DFT results

B2 YCd by derived from the RPA on formation and cohesion (on PBEsol's orbitals) → formation energy of a compound per Cd atom by the RPA -0.81 eV
lanthanum scandate (P-6m2) by DFT (PBEsol) → bulk modulus 116 GPa